First-principles data

orthorhombic VCeSb3 (space group Pbcm) by r²SCAN+rVV10 -> energy above the convex hull 0.0 meV per atom, cohesive energy (E_coh) 4.22 eV per atom, density of states at the Fermi level 0.51 per eV per atom, bare linear specific-heat coefficient γ_b 5.95 mJ/(mol K²), density 7.35 g/cm³, formation energy per atom including spin-orbit coupling -0.684 eV per atom
tetragonal In2AgAsSe2 (space group I-4m2) by r²SCAN+rVV10 -> phonon entropy S_ph(50 K) 52.2 J/(mol K), phonon entropy S_ph(100 K) 112.2 J/(mol K), phonon entropy S_ph(200 K) 199.2 J/(mol K), phonon entropy S_ph(298 K) 255.0 J/(mol K), phonon entropy S_ph(600 K) 357.6 J/(mol K), phonon entropy S_ph(1000 K) 433.2 J/(mol K)
tetragonal InCu2Er2 (space group P4/mbm) by r²SCAN -> energy above the convex hull 0.0 meV per atom, density of states at the Fermi level 0.76 per eV per atom, bare linear specific-heat coefficient γ_b 8.95 mJ/(mol K²), density 9.45 g/cm³
tetragonal BiIn2As (space group I-42d) by r²SCAN+rVV10, harmonic -> upper-to-lower edge frequency ratio of the lowest phonon band gap (r2SCAN, 1 if no gap) 1.2, zero-point energy (r2SCAN) 22.1 meV per atom, vib. entropy (298 K, r2SCAN) 177.6 J/(mol K)
triclinic Ir2Ca13 (space group P-1) by r²SCAN -> energy above the convex hull 17 meV per atom, cohesive energy (E_coh) 2.93 eV per atom, density of states at the Fermi level 0.77 per eV per atom, bare linear specific-heat coefficient γ_b 27.3 mJ/(mol K²), density 2.61 g/cm³, formation energy per atom including spin-orbit coupling -0.156 eV per atom
hexagonal PdLa6Sb2 (space group P-62m) by r²SCAN+rVV10 -> energy above the convex hull 36 meV per atom, cohesive energy (E_coh) 4.82 eV per atom, density of states at the Fermi level 0.76 per eV per atom, bare linear specific-heat coefficient γ_b 16.11 mJ/(mol K²), density 6.96 g/cm³, formation energy per atom including spin-orbit coupling -0.882 eV per atom
hexagonal close-packed Sr by PET-OMAD-S (machine-learned potential) -> S(298.15 K) 54.23 J/(mol K); vs experiment: Sr (Fm-3m): standard entropy 52 J/(mol K) (298 K)
tetragonal Sc2Nd2BaO7 (space group P4_2/mnm) by r²SCAN -> C_V,m at 50 K 43 J/(mol K), C_V,m at 100 K 112 J/(mol K), C_V,m at 200 K 204 J/(mol K), C_V,m at 298 K 246 J/(mol K), C_V,m at 600 K 283 J/(mol K), C_V,m at 1000 K 293 J/(mol K)